First-principles data

r2SCAN+rVV10 run on PbInBr2Cl [#63] finished: nearest neighbours (Pb–Cl) = 2.87 Å, nearest neighbours (Pb–Br) = 3.03 Å, nearest neighbours (In–Cl) = 3.11 Å
DFT (PBEsol) run on Cd2HgZn3S6 [#156], biaxial ε∥ = +2%, (10-10) plane finished: theoretical smallest direct gap = 0.645 eV
WC run on CoIn5 [#140], (100) surface, film thickness 6.9 Å finished: density of states within about 0.4 eV of the Fermi level = 0.709 states/eV per atom
PET-OMat-S (machine-learned potential) run on Pd3Te2 [Ibam], (010) surface, 16.4 Å film finished: surface energy = 0.27 J/m²
HSE06 + SOC run on Ca2Sn [#62] finished: undoped Seebeck coefficient (c, 600 K) = -227 μV/K, undoped Seebeck coefficient (c, 900 K) = -177 μV/K
hybrid DFT (HSE06) run on Mg5CdS6 [C2/m], (111) surface, ending in Mg2S2 over MgCdS2, from the bulk band edges finished: surface ionization energy = 5.80 eV
r2SCAN+U run on YAl0.75Ti0.25O3 [#62], random substitutional alloy finished: mean nearest neighbour distances (Ti–O) = 2.02 Å, mean nearest neighbour distances (Al–O) = 1.92 Å
RPA, on RPBE's structures run on Pt4Ag [#166], (0001) surface, sites: 1 finished: adsorption energy of H in the RPA = -0.38 eV, adsorption energy of S in the RPA = -1.95 eV, adsorption energy of H less that of S in the RPA = 1.57 eV
r2SCAN + SOC run on GaAl2Sb3 [#9] (remark: The undoped crystal's own electrons and holes change the coefficient by 10 μV/K or more up to 10¹⁸ per cm³ at 900 K, and the second set's often at heavier doping and lower temperature too. Those values hang on the gap, and on giving electrons and holes the same relaxation time. r2SCAN usually makes a gap too narrow. HSE06 gives these bands a gap of 1.35 eV) finished: undoped Seebeck coefficient with scattering by density of states (600 K) = 561 μV/K, undoped Seebeck coefficient with scattering by density of states (900 K) = 374 μV/K
hybrid DFT (HSE06) run on ordered Mg0.5Cd0.5Te [#160], Cd-site Li (Li_Cd) (remark: further charges may be stable) finished: transition level above valence band (+1/-1) = 0.12 eV, transition level below conduction band (+1/-1) = 2.09 eV
DFT (r2SCAN) run on IrO2F [#9], absolute temperature 600 K finished: frequency below which heat is carried in 100 nm grains (50%) = 82 cm-1, frequency below which heat is carried in 100 nm grains (90%) = 171 cm-1
DFT (r2SCAN) run on Zn3In2O6 [#11] finished: shear modulus = 42.3 GPa, Young's modulus = 116 GPa, Poisson ratio = 0.37, density = 6.29 g/cm³, hydrostatic bulk modulus = 135 GPa, universal anisotropy index = 0.42
DFT (r2SCAN) run on Y3Mg3CuAgGa [#174] finished: mean Bader charge (Y) = 1.53 e, mean Bader charge (Mg) = 1.26 e, mean Bader charge (Cu) = -3.18 e, mean Bader charge (Ag) = -2.43 e, mean Bader charge (Ga) = -2.75 e
DFT (r2SCAN) run on Ni5Ge3 [#189] finished: theoretical band gap = 0.00 eV
DFT (r2SCAN) run on CaPt [Cmcm] finished: energy of formation = -0.94 eV per atom
DFT (r2SCAN) run on Ti2Co2CuAl5 [#127] finished: field gradient Vzz (Ti) = -7.17 ×10²¹ V/m², field gradient's asymmetry (Ti) = 0.12, quadrupole coupling size (Ti) = 42.8 MHz, highest NQR line (Ti) = 9.17 MHz, field gradient Vzz (Co) = 3.08 ×10²¹ V/m², field gradient's asymmetry (Co) = 0.58